We ran DFT (r2SCAN) on Ba2ZrTiO6 in Fm-3m and found that its lowest optical phonon at the zone centre (negative if imaginary) is 120.4 cm⁻¹, its mean electronic relative permittivity is 5.127, its long-wavelength refractive index (mean over directions) is 2.264 and its birefringence (extraordinary less ordinary index) is 0.000. We ran SevenNet-0 (machine-learned potential) on tetragonal ordered ZnSe0.25Te0.75 in No. 123 and found that its lowest optical phonon at the zone centre (negative if imaginary) is -104.7 cm⁻¹. We ran DFT (PBEsol) on spinel magnesium orthogermanate and found that its lowest optical phonon at the zone centre (negative if imaginary) is 204.2 cm⁻¹, its mean lattice thermal conductivity at 300 K is 32.35 W/(m K) and its mean lattice thermal conductivity at 300 K with a single isotope of each element is 33.72 W/(m K). We ran DFT (r2SCAN) on trigonal In3N2P in No. 156 (+3% uniaxial strain along [11-20], other dimensions held) and found that its lowest optical phonon at the zone centre (negative if imaginary) is 38.30 cm⁻¹.